Simulation summary

formula & space group & case & functional & result \\
\hline
Ti$_{4}$O$_{5}$ & I4/m, #87 & uniaxial strain ∥ [001]: +3%, transverse dimensions constant & PBEsol+DMFT & Sommerfeld parameter γ 13.707 mJ/(mol K²) \\
NbS$_{3}$ & Cmcm, #63 & - & PBEsol+DMFT & Sommerfeld parameter γ 2.968 mJ/(mol K²) \\
PtMnS$_{4}$ & C2/m, #12 & - & r2SCAN+rVV10 & isochoric heat capacity C$_{V}$ at T = 50 K 22.2 J/(mol K); isochoric heat capacity C$_{V}$ at T = 100 K 63.0 J/(mol K); isochoric heat capacity C$_{V}$ at T = 200 K 114.0 J/(mol K); isochoric heat capacity C$_{V}$ at T = 298 K 131.4 J/(mol K); isochoric heat capacity C$_{V}$ at T = 600 K 144.6 J/(mol K); isochoric heat capacity C$_{V}$ at T = 1000 K 147.6 J/(mol K) \\
TlGdS2 & R-3m & - & r2SCAN+rVV10 & vibrational contribution to the entropy at 50 K 32.0 J/(mol K); vibrational contribution to the entropy at 100 K 70.0 J/(mol K); vibrational contribution to the entropy at 200 K 126.0 J/(mol K); vibrational contribution to the entropy at 298 K 162.8 J/(mol K); vibrational contribution to the entropy at 600 K 230.8 J/(mol K); vibrational contribution to the entropy at 1000 K 281.6 J/(mol K) \\